HSE06 + SOC run on BiSbS3 (space group Pnma, no. 62), holes finished: largest ratio of power factor to scattering time at 300 K = 13 ×10¹⁰ W/(m K² s), largest ratio of power factor to scattering time at 600 K = 24 ×10¹⁰ W/(m K² s), largest ratio of power factor to scattering time at 900 K = 33 ×10¹⁰ W/(m K² s)
HSE06+D3(BJ) run on ordered WS1.5Te0.5 (space group C2/m, no. 12) finished: electron band mass = 0.53 m0
r²SCAN with HSE06 band edges run on Ag2MgSiS4 (space group I-4, no. 82), substitutional Al on the Si site finished: (0/-) acceptor level above the valence band = 0.28 eV, (0/-) acceptor level below the conduction band = 2.65 eV
r²SCAN+U run on Cu2V2O7 (space group C2/c, no. 15) finished: Cu 3d electron count per atom (filled states) = 9.2, barycentre of the filled part of the Cu 3d band referenced to the valence band edge E_v = -3.48 eV, V 3d electron count per atom (filled states) = 2.9, barycentre of the filled part of the V 3d band referenced to the valence band edge E_v = -3.84 eV, O 2p electron count per atom (filled states) = 4.9, barycentre of the filled part of the O 2p band referenced to the valence band edge E_v = -3.04 eV
r²SCAN+rVV10 run on tetragonal NH4I finished: N 2p electron count per atom (filled states) = 4.2, barycentre of the filled part of the N 2p band referenced to the valence band edge E_v = -8.58 eV, H 1s electron count per atom (filled states) = 0.5, barycentre of the filled part of the H 1s band referenced to the valence band edge E_v = -8.58 eV, I 5p electron count per atom (filled states) = 5.7, barycentre of the filled part of the I 5p band referenced to the valence band edge E_v = -0.93 eV
rVV10 run on In2PdHg2Cl8 (space group C2/m, no. 12) (remark: doubtful) finished: electron band mass = 1.53 m0
r²SCAN with HSE06 band edges run on K2Ca6Si4O15 (space group P2/c, no. 13), Si self-interstitial, defect formation energy minimized over growth conditions finished: formation energy with the Fermi level at midgap = 3.53 eV
r²SCAN+rVV10 run on P-3m1 Mg3Sb2(10-11) on F-43m ScNiBi(100) finished: work of separation per unit area = 1.34 J m-2, shortest interatomic distance across the interface = 2.45 angstrom, dipole-induced potential shift at the interface = -0.54 eV
DFT-r2SCAN run on EuHg5 (space group Cmmm) finished: formation energy = -0.32 eV atom⁻¹
DFT-r2SCAN run on La6Zn5Ge (space group Cmmm, no. 65) finished: theoretical energy gap = 0.00 eV
DFT-r2SCAN run on ordered In0.5Ga1.5O3 (space group P-1, no. 2) finished: C45 = 0.7 GPa, C46 = 0.8 GPa, C56 = -11.2 GPa
DFT (LDA) run on CeSF (space group P63/mmc, no. 194) finished: magnetic moment = 0.33 μB per atom
DFT-r2SCAN run on ScTi2N3 (space group Immm, no. 71) finished: average Sc vibrational frequency ω_av = 312 1/cm, average Ti vibrational frequency ω_av = 250 1/cm, average N vibrational frequency ω_av = 518 1/cm
DFT-r2SCAN run on Y6Pd5Sn (space group Cmmm, no. 65) finished: electric field gradient V_zz at Sn = 3.75 ×10²¹ V/m², asymmetry parameter of the electric field gradient at Sn = 0.99
r²SCAN with HSE06 band edges run on 4H-SiC, substitutional Sn on the C site, Wyckoff site 2b, x = 1/3, y = 2/3, z = 0.44 finished: emission FWHM at 300 K for electron capture in charge state +1 = 0.40 eV
DFT-HSE06 run on stannite Cu2ZnGeSe4 (space group I-42m, no. 121), substitutional Li on the Zn site finished: (0/-) acceptor level above the valence band = 0.04 eV, (0/-) acceptor level below the conduction band = 0.88 eV
DFT-HSE06 run on RbK3Pd2P2 (space group Pm, no. 6) finished: maximum absolute site-projected moment within P spheres = 0.17 μB, maximum absolute site-projected moment within Pd spheres = 0.15 μB
DFT-PBEsol run on Cd2Be3S2Te3 (space group R3m, no. 160) (remark: without LO-TO splitting) finished: highest phonon wavenumber at q = 0 (without LO–TO splitting) = 511 1/cm
DFT-r2SCAN run on Ba6Bi2O11 (space group P1), no spin finished: mass per unit volume = 6.66 g cm⁻³, cohesive energy (E_coh) = 4.83 eV atom⁻¹
r²SCAN+rVV10 on a learned potential's paths run on LiSc3Br8 (space group R-3m, no. 166), Li diffusion via vacancies, path: the easiest that leads in all three directions finished: energy barrier to migration in three dimensions using only the diffusing ion's own sites = 0.62 eV
r²SCAN+rVV10 with HSE06 band edges run on Pd(IO3)2 (space group Pbca, no. 61), O self-interstitial finished: zero-phonon line energy E_ZPL for capture of a hole by the defect with charge -1 = 1.62 eV, structural relaxation energy after a defect of charge -1 captures a hole = 0.76 eV, PL band maximum ħω_max for radiative capture of a VBM hole in charge state -1 = 0.86 eV, 300 K emission peak width (FWHM) for capture of a VBM hole by the -1 charge state = 0.48 eV
r²SCAN+rVV10 run on BaSc2Te4 (space group Pnma, no. 62) finished: C11 = 84.4 GPa, C12 = 26.0 GPa, C13 = 31.3 GPa, C22 = 80.4 GPa, C23 = 35.3 GPa, C33 = 83.3 GPa
r²SCAN shifted to the HSE06 gap run on Sr2CuAgP2 (space group P-6m2) finished: refractive index extrapolated to infinite wavelength = 3.17, ε_inf = 10.0, real part of the complex refractive index at 589 nm = 3.91, birefringence in the long-wavelength limit = 0.471, Δn(589 nm) = 0.772, photon energy at which the direct absorption coefficient reaches 1 μm⁻¹ = 1.16 eV
r²SCAN+U+rVV10 run on NaMn5Br12 (space group C2/m, no. 12) finished: formation energy = -1.23 eV atom⁻¹